Calculated properties

Q: What does r2SCAN give for TcAlSi in P4/nmm?
A: The electron effective mass m* is 0.63 m₀.